Calculated properties

We ran r2SCAN with HSE06 band edges on Y on Sr's site in alpha-Sr3(PO4)2 (space group R-3m) (site 3a at 0 0 0, in the growth that favours it most) and found that its midgap formation energy is 0.31 eV. When Li3Ru2O6 (space group C2/m) is calculated with HSE06, the calculated bandgap is 1.47 eV. When TlNiVBr6 (space group C2) is calculated with r2SCAN+U+rVV10, the magnetic moment per atom is 0.00 Bohr magnetons per atom. We ran SevenNet-0 (machine-learned potential) on Ni3Ga2Ge (space group P-3m1) and found that its minimum optical phonon frequency ω_min at the Γ point (imaginary modes negative) is 57.07 cm⁻¹.